Computed values

formula; space group; functional; reflectance dip wavelength [nm]; reflectivity at the bottom of the spectral dip [%]
MgMnGa2; P4/mmm; DFT (r2SCAN); 440; 60